{"compound": "RbK2UBr6", "space_group": "R3", "method": "r2SCAN+U", "electron effective mass [m0]": 46.00}
{"compound": "orthorhombic In2CaO4", "space_group": "Cmcm, #63", "system": "conduction-band electrons", "method": "HSE06+SOC", "Seebeck coefficient S at T = 600 K and doping concentration 1e+18 cm⁻³ [uV/K]": -415, "Seebeck coefficient S at T = 600 K and doping concentration 1e+19 cm⁻³ [uV/K]": -224, "Seebeck coefficient S at T = 600 K and doping concentration 1e+20 cm⁻³ [uV/K]": -75}